Calculated properties

Calculations on InS (space group I4/mmm) with HSE06+SOC yield a Seebeck coefficient S of the undoped material at 300 K of 114 uV/K, a Seebeck coefficient S of the undoped material at 600 K of 23 uV/K and a Seebeck coefficient S of the undoped material at 900 K of -12 uV/K.

Calculations on CaCdPb (space group P-62m) with r²SCAN+SOC (remark: The undoped crystal's own electrons and holes change the coefficient by 10 μV/K or more up to 10²⁰ per cm³ at 300 K, up to 10²¹ at 600 K and up to 10²¹ at 900 K, and the second set's often at heavier doping and lower temperature too. Those values, of which some even have their sign reversed, hang on the overlap, and on giving electrons and holes the same relaxation time. r2SCAN can close a real gap. HSE06 gives these bands no gap) yield a Sa (undoped, 300 K) of -31 uV/K, a Sa (undoped, 600 K) of -53 uV/K, a Sa (undoped, 900 K) of -64 uV/K, a Sc (undoped, 300 K) of -21 uV/K, a Sc (undoped, 600 K) of -38 uV/K and a Sc (undoped, 900 K) of -47 uV/K.

Calculations on Sr2Bi2O2Se3 (space group C2/m) with r²SCAN+SOC (remark: The undoped crystal's own electrons and holes change the coefficient by 10 μV/K or more up to 10¹⁸ per cm³ at 900 K, and the second set's often at heavier doping and lower temperature too. Those values hang on the gap, and on giving electrons and holes the same relaxation time. r2SCAN usually makes a gap too narrow. HSE06 gives these bands a gap of 1.24 eV) yield a Seebeck coefficient along the most conductive principal axis at 600 K without doping of -368 uV/K, a Seebeck coefficient along the most conductive principal axis at 900 K without doping of -221 uV/K, a Seebeck coefficient S of the undoped material at 600 K along the axis of second-highest conductivity of 755 uV/K, a Seebeck coefficient S of the undoped material at 900 K along the axis of second-highest conductivity of 582 uV/K, a Seebeck coeff. (intrinsic, 3rd most conductive direction, 600 K) of 958 uV/K and a Seebeck coeff. (intrinsic, 3rd most conductive direction, 900 K) of 701 uV/K.

With HSE06+SOC, we obtain for Ca3Al2P4 (space group C2/c) a Seebeck coefficient S of the undoped material at 900 K of 286 uV/K.